First-principles data

Task: estimate the r2SCAN meta-GGA result for orthorhombic IrPtGe<sub>2</sub> (Pmn2<sub>1</sub>).
Answer: energy above hull 7 meV/atom, cohesive energy 5.59 eV/atom, states at Fermi level 0.14 per eV per atom, unenhanced Sommerfeld coefficient 1.32 mJ/(mol K²), density 13.9 g/cm³ and formation energy with spin-orbit coupling -0.421 eV/atom

Task: estimate the r2SCAN+rVV10 result for rhombohedral Tl<sub>2</sub>O (R-3m).
Answer: isochoric heat capacity (50 K) 40.5 J/(mol K), isochoric heat capacity (100 K) 57.6 J/(mol K), isochoric heat capacity (200 K) 69.0 J/(mol K), isochoric heat capacity (298 K) 72.0 J/(mol K), isochoric heat capacity (600 K) 74.1 J/(mol K) and isochoric heat capacity (1000 K) 74.7 J/(mol K)
In the lab, Tl2O (R-3m) shows a heat capacity of 78.9 J/(mol K) (298.15 K).

Q: What does r2SCAN+rVV10 give for KAg3VTe4 (R3m)?
A: The energy above hull is 117 meV/atom, the cohesive energy is 3.18 eV/atom, the states at Fermi level is 0.34 per eV per atom, the unenhanced Sommerfeld coefficient is 7.11 mJ/(mol K²), the density is 5.48 g/cm³ and the formation energy with spin-orbit coupling is -0.350 eV/atom.

Q: What does PBEsol+DMFT give for orthorhombic MnB<sub>4</sub> (Pnnm) (uniaxial strain ∥ [001]: -0.75%)?
A: The electronic heat capacity coefficient γ is 8.320 mJ/(mol K²).

Q: What does r2SCAN+rVV10 give for hexagonal Y<sub>6</sub>CrSb<sub>2</sub> (P-62m)?
A: The energy above hull is 7 meV/atom, the cohesive energy is 4.59 eV/atom, the states at Fermi level is 0.52 per eV per atom, the unenhanced Sommerfeld coefficient is 10.98 mJ/(mol K²), the density is 5.45 g/cm³ and the formation energy with spin-orbit coupling is -0.655 eV/atom.

Task: estimate the DFT (PBEsol) result for cubic K<sub>7</sub>NaSe<sub>4</sub> (P-43m).
Answer: mean electronic relative permittivity 3.444, mean linear thermal expansion coefficient at 300 K 28.73 10⁻⁶/K, mean Grüneisen parameter at 300 K 1.373, heat capacity at constant pressure at 300 K 302.9 J/(mol K), entropy at 298.15 K 527.2 J/(mol K) and long-wavelength refractive index (mean over directions) 1.856

Task: estimate the r2SCAN meta-GGA result for rhombohedral SrHf<sub>4</sub>(PO<sub>4</sub>)<sub>6</sub> (R-3).
Answer: vibrational entropy (50 K) 63 J/(mol K), vibrational entropy (100 K) 186 J/(mol K), vibrational entropy (200 K) 430 J/(mol K), vibrational entropy (298 K) 637 J/(mol K), vibrational entropy (600 K) 1106 J/(mol K) and vibrational entropy (1000 K) 1508 J/(mol K)

Q: What does r2SCAN meta-GGA give for orthorhombic Gd<sub>2</sub>ZrO<sub>5</sub> (Cmcm)?
A: The isochoric heat capacity (50 K) is 28.8 J/(mol K), the isochoric heat capacity (100 K) is 72.8 J/(mol K), the isochoric heat capacity (200 K) is 132.0 J/(mol K), the isochoric heat capacity (298 K) is 160.8 J/(mol K), the isochoric heat capacity (600 K) is 188.0 J/(mol K) and the isochoric heat capacity (1000 K) is 195.2 J/(mol K).

Q: What does PBEsol+DMFT give for tetragonal Ni<sub>5</sub>Au<sub>2</sub>Sb (I4/mmm) (in the Ni<sub>5</sub>Mn<sub>2</sub>Sb lattice)?
A: The electronic heat capacity coefficient γ is 20.328 mJ/(mol K²).

Task: estimate the r2SCAN meta-GGA result for rhombohedral Ba<sub>13</sub>Y<sub>6</sub>F<sub>43</sub> (R3).
Answer: energy above hull 31 meV/atom, cohesive energy 5.71 eV/atom, states at Fermi level 0.20 per eV per atom, unenhanced Sommerfeld coefficient 29.1 mJ/(mol K²) and density 5.13 g/cm³

Task: estimate the r2SCAN meta-GGA result for D03 PrMg<sub>3</sub>.
Answer: energy above hull 0.0 meV/atom, states at Fermi level 0.45 per eV per atom, unenhanced Sommerfeld coefficient 4.28 mJ/(mol K²) and density 3.46 g/cm³
Experiment gives it a density of 3.485 g/cm³ (Fe3Al type, single crystal).

Q: What does PBEsol+DMFT give for monoclinic MnFe<sub>2</sub>Co<sub>3</sub> (P2/m)?
A: The electronic heat capacity coefficient γ is 49.392 mJ/(mol K²).

Task: estimate the r2SCAN meta-GGA result for tetragonal NiRu<sub>2</sub>Al<sub>3</sub> (P4/mmm).
Answer: energy above hull 51 meV/atom, cohesive energy 5.40 eV/atom, states at Fermi level 0.51 per eV per atom, unenhanced Sommerfeld coefficient 7.20 mJ/(mol K²) and density 7.38 g/cm³

Q: What does r2SCAN meta-GGA give for rhombohedral La<sub>8</sub>Ir<sub>3</sub>PdAu<sub>4</sub> (R-3m)?
A: The energy above hull is 39 meV/atom, the cohesive energy is 5.26 eV/atom, the states at Fermi level is 0.55 per eV per atom, the unenhanced Sommerfeld coefficient is 20.6 mJ/(mol K²), the density is 9.52 g/cm³ and the formation energy with spin-orbit coupling is -0.829 eV/atom.

Task: estimate the r2SCAN meta-GGA result for orthorhombic CaCu<sub>6</sub>In<sub>6</sub> (Immm).
Answer: energy above hull 15 meV/atom, cohesive energy 3.22 eV/atom, states at Fermi level 0.30 per eV per atom, unenhanced Sommerfeld coefficient 9.1 mJ/(mol K²) and density 8.09 g/cm³

Task: estimate the PET-OMAD-S (machine-learned potential) result for hcp Fe.
Answer: entropy at 298.15 K 22.36 J/(mol K)
In the lab, Fe (α, Im-3m) shows a standard entropy of 27.28 J/(mol K) (298 K).